Crystal & Symmetry & Method & Result \\
\hline
Ag1 Cu1 O5 Pu1 & C2/c, #15 & r²SCAN+U & modulus of the Cu atomic spin moment with SO coupling 0.61 μ_B; modulus of the Pu atomic spin moment with SO coupling 1.08 μ_B \\
Co4 Hf3 Zr1 & R-3m, #166 & r2SCAN meta-GGA & modulus of the Hf atomic spin moment with SO coupling 0.18 μ_B; modulus of the Zr atomic spin moment with SO coupling 0.19 μ_B; modulus of the Co atomic spin moment with SO coupling 1.45 μ_B; total spin moment (SOC included) 3.92 μB per formula unit \\
FeUBr6 & C2/m & r²SCAN+U+rVV10 & modulus of the Fe atomic spin moment with SO coupling 3.64 μ_B; modulus of the U atomic spin moment with SO coupling 1.82 μ_B \\
Cu1 Ir1 O4 Zn1 & Imma, #74 & r2SCAN meta-GGA & modulus of the Cu atomic spin moment with SO coupling 0.60 μ_B; modulus of the Ir atomic spin moment with SO coupling 0.32 μ_B \\
Br6 Ca1 Na1 U1 & P-31c, #163 & r²SCAN+U & modulus of the U atomic spin moment with SO coupling 2.68 μ_B; total spin moment (SOC included) 2.90 μB per formula unit \\
K2 Ni2 Se4 U1 & P-1, #2 & r2SCAN meta-GGA & modulus of the Ni atomic spin moment with SO coupling 0.93 μ_B; modulus of the U atomic spin moment with SO coupling 1.91 μ_B; total spin moment (SOC included) 0.10 μB per formula unit \\
MgNpO4 & Cmmm & r2SCAN meta-GGA & modulus of the Np atomic spin moment with SO coupling 0.85 μ_B \\
Fr3NpF7 & Cm & r2SCAN meta-GGA & modulus of the Np atomic spin moment with SO coupling 2.47 μ_B \\
CaInIrO6 & P-31c & r2SCAN meta-GGA & modulus of the Ir atomic spin moment with SO coupling 0.68 μ_B; total spin moment (SOC included) 1.79 μB per formula unit \\
Bi2 Ce1 Cl1 O4 & P4/mmm, #123 & r²SCAN+U & modulus of the Ce atomic spin moment with SO coupling 0.74 μ_B \\
Na3Cm2(BO3)3 & Amm2, #38 & r2SCAN meta-GGA & Cm spin moment magnitude (with SOC) 6.27 μ_B \\
Rb1 Rh1 S3 U1 & Cmcm, #63 & r2SCAN meta-GGA & modulus of the U atomic spin moment with SO coupling 1.24 μ_B \\
Au1 Sr8 Zn2 & P-1, #2 & r2SCAN meta-GGA & modulus of the Zn atomic spin moment with SO coupling 0.17 μ_B \\
F6 Hg3 Te2 V1 & C2/m, #12 & r²SCAN+U & modulus of the V atomic spin moment with SO coupling 0.79 μ_B; total spin moment (SOC included) 1.00 μB per formula unit \\
Fe4 Ga1 Ir2 Si1 & P-4m2, #115 & r2SCAN meta-GGA & modulus of the Ir atomic spin moment with SO coupling 0.32 μ_B; total spin moment (SOC included) 10.82 μB per formula unit \\
CoRu4Ir & Amm2 & r2SCAN meta-GGA & modulus of the Co atomic spin moment with SO coupling 1.73 μ_B \\
At1 Br2 Gd1 & C2/m, #12 & r²SCAN+rVV10 & modulus of the Gd atomic spin moment with SO coupling 6.95 μ_B \\
In1 Na2 Te4 U1 & P2/m, #10 & r²SCAN+rVV10 & modulus of the U atomic spin moment with SO coupling 2.37 μ_B \\
Pu1 Ra1 S3 & Pnma, #62 & r²SCAN+rVV10 & modulus of the Pu atomic spin moment with SO coupling 3.74 μ_B; total spin moment (SOC included) 3.84 μB per formula unit \\
Hf3VMn8 & Cm & r2SCAN meta-GGA & modulus of the V atomic spin moment with SO coupling 2.14 μ_B; total spin moment (SOC included) 4.41 μB per formula unit \\
F6 Ga1 Mn1 Tl1 & P312, #149 & r²SCAN+U & modulus of the Mn atomic spin moment with SO coupling 4.28 μ_B; total spin moment (SOC included) 5.00 μB per formula unit \\
Cr1 Np1 O6 Sr1 & P-31c, #163 & r2SCAN meta-GGA & modulus of the Cr atomic spin moment with SO coupling 1.57 μ_B; modulus of the Np atomic spin moment with SO coupling 1.00 μ_B; total spin moment (SOC included) 2.93 μB per formula unit \\
K3 O6 Pu1 Y2 & C2/m, #12 & r2SCAN meta-GGA & modulus of the Pu atomic spin moment with SO coupling 4.20 μ_B \\
K5AmTaP4 & Cc & r²SCAN+rVV10 & modulus of the Am atomic spin moment with SO coupling 6.28 μ_B; total spin moment (SOC included) 6.85 μB per formula unit \\